First-principles data

formula	space group	theory	resistivity times mean free path along worst axis [×10⁻¹⁶ Ω m²]
tetragonal Pt7ZnGe2	#139	r2SCAN	17.0
orthorhombic Sr4In3Ga	#25	r2SCAN	109
orthorhombic MnTe2 (manganese ditelluride)	#58	r2SCAN	204
trigonal V8Zn2C3N3	#164	r2SCAN	162
tetragonal Mn2FeGe	#123	r2SCAN	20.6
tetragonal Ca4InO5	#87	r2SCAN	797
trigonal LiYCu2P2	#164	r2SCAN	94.7
tetragonal Mg2RhPd9	#123	r2SCAN	28.7